First-principles data

compound & space group & system & functional & adsorption energy of whole H2O in r2SCAN [eV] \\
\hline
Ru$_{4}$MnTa$_{3}$ & Pmmm & (001) face & r2SCAN meta-GGA & -1.13 \\